## CsTlIn2I8 [#148]
r²SCAN+rVV10 results
EFG tensor eigenvalue Vzz for In: -1.31 ×10²¹ V/m²
electric field gradient asymmetry η at the indium nucleus: 0.00
absolute value of the nuclear quadrupole coupling constant of indium: 24.4 MHz
max. NQR freq. (In): 4.07 MHz

## Nb8Ga [#69]
r2SCAN meta-GGA results
EFG tensor eigenvalue Vzz for Ga: -1.00 ×10²¹ V/m²
electric field gradient asymmetry η at the gallium nucleus: 0.95
absolute value of the nuclear quadrupole coupling constant of gallium: 4.15 MHz
max. NQR freq. (Ga): 2.37 MHz

## Zr2Pd3Cu4 [#12]
r2SCAN meta-GGA results
EFG tensor eigenvalue Vzz for Zr: 4.07 ×10²¹ V/m²
electric field gradient asymmetry η at the zirconium nucleus: 0.12
absolute value of the nuclear quadrupole coupling constant of zirconium: 17.3 MHz
max. NQR freq. (Zr): 5.18 MHz

## K2CuF8 [C2/m]
r2SCAN meta-GGA results
EFG tensor eigenvalue Vzz for K: 1.90 ×10²¹ V/m²
electric field gradient asymmetry η at the potassium nucleus: 0.64
absolute value of the nuclear quadrupole coupling constant of potassium: 2.77 MHz
max. NQR freq. (K): 1.48 MHz
EFG tensor eigenvalue Vzz for Cu: -12.4 ×10²¹ V/m²
electric field gradient asymmetry η at the copper nucleus: 0.01

## Hf5TiN5 [#12]
r2SCAN meta-GGA results
EFG tensor eigenvalue Vzz for Ti: -2.10 ×10²¹ V/m²
electric field gradient asymmetry η at the titanium nucleus: 0.89
absolute value of the nuclear quadrupole coupling constant of titanium: 12.5 MHz
max. NQR freq. (Ti): 2.46 MHz

## CeAgSb2 [#129]
r²SCAN+rVV10 results
EFG tensor eigenvalue Vzz for Ag: -0.89 ×10²¹ V/m²
electric field gradient asymmetry η at the silver nucleus: 0.05

## Gd2V2O7 [#227]
r²SCAN+U results
EFG tensor eigenvalue Vzz for Gd: -27.5 ×10²¹ V/m²
electric field gradient asymmetry η at the gadolinium nucleus: 0.03
absolute value of the nuclear quadrupole coupling constant of gadolinium: 846 MHz
max. NQR freq. (Gd): 423 MHz
EFG tensor eigenvalue Vzz for V: -8.06 ×10²¹ V/m²
electric field gradient asymmetry η at the vanadium nucleus: 0.15

## Ca2MgCu3Ga4 [#115]
r2SCAN meta-GGA results
EFG tensor eigenvalue Vzz for Ca: 1.52 ×10²¹ V/m²
electric field gradient asymmetry η at the calcium nucleus: 0.24
absolute value of the nuclear quadrupole coupling constant of calcium: 1.50 MHz
max. NQR freq. (Ca): 0.319 MHz
EFG tensor eigenvalue Vzz for Mg: -0.61 ×10²¹ V/m²
electric field gradient asymmetry η at the magnesium nucleus: 0.00

## CuTi4Se8 [F-43m]
r2SCAN meta-GGA results
EFG tensor eigenvalue Vzz for Cu: 0.00 ×10²¹ V/m²
EFG tensor eigenvalue Vzz for Ti: 1.74 ×10²¹ V/m²
electric field gradient asymmetry η at the titanium nucleus: 0.00
absolute value of the nuclear quadrupole coupling constant of titanium: 10.4 MHz
max. NQR freq. (Ti): 2.23 MHz

## CaAgW2O8 [P-1]
r2SCAN meta-GGA results
EFG tensor eigenvalue Vzz for Ag: 3.54 ×10²¹ V/m²
electric field gradient asymmetry η at the silver nucleus: 0.45
EFG tensor eigenvalue Vzz for Ca: 4.93 ×10²¹ V/m²
electric field gradient asymmetry η at the calcium nucleus: 0.23
absolute value of the nuclear quadrupole coupling constant of calcium: 4.87 MHz
max. NQR freq. (Ca): 1.04 MHz

## Cs4InSbCl12 [#123]
r²SCAN+rVV10 results
EFG tensor eigenvalue Vzz for Cs: -2.67 ×10²¹ V/m²
electric field gradient asymmetry η at the cesium nucleus: 0.41
absolute value of the nuclear quadrupole coupling constant of cesium: 0.221 MHz
max. NQR freq. (Cs): 0.047 MHz
EFG tensor eigenvalue Vzz for In: 1.24 ×10²¹ V/m²
electric field gradient asymmetry η at the indium nucleus: 0.00

## YGeCl5 [#15]
r²SCAN+rVV10 results
EFG tensor eigenvalue Vzz for Y: -6.42 ×10²¹ V/m²
electric field gradient asymmetry η at the yttrium nucleus: 0.95
EFG tensor eigenvalue Vzz for Ge: 4.35 ×10²¹ V/m²
electric field gradient asymmetry η at the germanium nucleus: 0.99
absolute value of the nuclear quadrupole coupling constant of germanium: 20.6 MHz
max. NQR freq. (Ge): 3.15 MHz